r2SCAN gives Tl2BeGeS4 (I-4) an electrons per atom (filled shells, Tl 6s) of 1.9, a band centre from the valence band top (filled shells, Tl 6s) of -4.15 eV, an electrons per atom (filled shells, Tl 6p) of 0.8, an electrons per atom (filled shells, Ge 4s) of 1.2, a band centre from the valence band top (filled shells, Ge 4s) of -10.16 eV and an electrons per atom (filled shells, Ge 4p) of 2.2.
r2SCAN predicts that CaY2Ge2 (calcium yttrium germanide) (No. 127) has an electrons per atom (filled shells, Y 4d) of 2.1, a band centre from the Fermi level (filled shells, Y 4d) of -1.76 eV, an electrons per atom (filled shells, Ge 4s) of 1.4, a band centre from the Fermi level (filled shells, Ge 4s) of -8.54 eV, an electrons per atom (filled shells, Ge 4p) of 3.3 and a band centre from the Fermi level (filled shells, Ge 4p) of -2.37 eV.
r2SCAN+rVV10 predicts that BaAgSn2Se6 (C2/c) has an electrons per atom (filled shells, Ag 4d) of 9.6, a band centre from the Fermi level (filled shells, Ag 4d) of -4.14 eV, an electrons per atom (filled shells, Ba 5p) of 6.0, a band centre from the Fermi level (filled shells, Ba 5p) of -12.98 eV, an electrons per atom (filled shells, Sn 5s) of 1.3 and a band centre from the Fermi level (filled shells, Sn 5s) of -8.10 eV.
r2SCAN+rVV10 gives BaBiAlS4 (barium bismuth aluminum sulfide) (No. 11) an electrons per atom (filled shells, S 3p) of 4.9 and a band centre from the valence band top (filled shells, S 3p) of -1.86 eV.
r2SCAN gives ordered Hf0.75Zr0.25Pd3 (No. 123) an electrons per atom (filled shells, Hf 5d) of 2.7, a band centre from the Fermi level (filled shells, Hf 5d) of -4.36 eV, an electrons per atom (filled shells, Zr 4d) of 2.8, a band centre from the Fermi level (filled shells, Zr 4d) of -4.23 eV, an electrons per atom (filled shells, Pd 4d) of 9.2 and a band centre from the Fermi level (filled shells, Pd 4d) of -4.36 eV.
r2SCAN predicts that TaVB4 (Immm) has an electrons per atom (filled shells, Ta 5d) of 3.9, a band centre from the Fermi level (filled shells, Ta 5d) of -5.17 eV, an electrons per atom (filled shells, V 3d) of 3.9, a band centre from the Fermi level (filled shells, V 3d) of -3.00 eV, an electrons per atom (filled shells, B 2p) of 2.6 and a band centre from the Fermi level (filled shells, B 2p) of -6.42 eV.
r2SCAN gives the Sr-Ga-Sn compound SrGaSn3 (No. 12) an electrons per atom (filled shells, Sn 5p) of 2.7 and a band centre from the Fermi level (filled shells, Sn 5p) of -2.81 eV.
r2SCAN predicts that NdRe4Si2 (Pnnm) has an electrons per atom (filled shells, Nd 5d) of 2.3, a band centre from the Fermi level (filled shells, Nd 5d) of -2.56 eV, an electrons per atom (filled shells, Re 5d) of 6.0, a band centre from the Fermi level (filled shells, Re 5d) of -2.91 eV, an electrons per atom (filled shells, Si 3p) of 2.9 and a band centre from the Fermi level (filled shells, Si 3p) of -3.63 eV.
r2SCAN predicts that the Sr-Ir-Pt-Al compound SrIrPtAl2 (No. 129) has an electrons per atom (filled shells, Ir 5d) of 8.3, a band centre from the Fermi level (filled shells, Ir 5d) of -2.58 eV, an electrons per atom (filled shells, Pt 5d) of 9.2, a band centre from the Fermi level (filled shells, Pt 5d) of -3.77 eV, an electrons per atom (filled shells, Al 3p) of 2.2 and a band centre from the Fermi level (filled shells, Al 3p) of -3.32 eV.
r2SCAN predicts that the V-Mo-Cr compound VMo3Cr4 (No. 47) has an electrons per atom (filled shells, V 3d) of 3.8, a band centre from the Fermi level (filled shells, V 3d) of -1.78 eV, an electrons per atom (filled shells, Mo 4d) of 5.2, a band centre from the Fermi level (filled shells, Mo 4d) of -2.83 eV, an electrons per atom (filled shells, Cr 3d) of 5.1 and a band centre from the Fermi level (filled shells, Cr 3d) of -2.08 eV.
r2SCAN gives YScPTe (R3m) an electrons per atom (filled shells, Y 4d) of 2.1, an electrons per atom (filled shells, Sc 3d) of 1.8, a band centre from the Fermi level (filled shells, Sc 3d) of -2.72 eV, an electrons per atom (filled shells, P 3p) of 4.0, a band centre from the Fermi level (filled shells, P 3p) of -3.21 eV and an electrons per atom (filled shells, Te 5s) of 1.7.
r2SCAN+rVV10 gives C18H9BBrF2N3 (No. 2) an electrons per atom (filled shells, N 2p) of 3.3, a band centre from the valence band top (filled shells, N 2p) of -5.06 eV, an electrons per atom (filled shells, Br 4p) of 5.0, a band centre from the valence band top (filled shells, Br 4p) of -3.05 eV, an electrons per atom (filled shells, F 2p) of 5.5 and a band centre from the valence band top (filled shells, F 2p) of -5.36 eV.
r2SCAN gives NaDyS2 (sodium dysprosium sulfide) (No. 166) an electrons per atom (filled shells, Dy 5d) of 1.8, an electrons per atom (filled shells, S 3p) of 4.9 and a band centre from the valence band top (filled shells, S 3p) of -1.54 eV.
r2SCAN+rVV10 gives C6H3KN2O4 (No. 9) an electrons per atom (filled shells, N 2p) of 3.6, a band centre from the valence band top (filled shells, N 2p) of -3.35 eV, an electrons per atom (filled shells, H 1s) of 0.6 and a band centre from the valence band top (filled shells, H 1s) of -6.29 eV.
r2SCAN predicts that Ba5RhAu2O (barium rhodium gold oxide) (No. 36) has an electrons per atom (filled shells, O 2p) of 5.2 and a band centre from the Fermi level (filled shells, O 2p) of -3.54 eV.
r2SCAN predicts that the Sc-Ni-Ag compound Sc2NiAg (No. 123) has an electrons per atom (filled shells, Sc 3d) of 1.9, a band centre from the Fermi level (filled shells, Sc 3d) of -1.86 eV, an electrons per atom (filled shells, Ni 3d) of 8.9, a band centre from the Fermi level (filled shells, Ni 3d) of -1.81 eV, an electrons per atom (filled shells, Ag 4d) of 9.7 and a band centre from the Fermi level (filled shells, Ag 4d) of -5.72 eV.